Calculated properties

Ga4BiAs3 (P-43m) by r2SCAN+rVV10 → magnetic moment 0.00 μB/formula unit
Na2As2Se3S (P1, No. 1) by r²SCAN → magnetic moment 0.00 μB/formula unit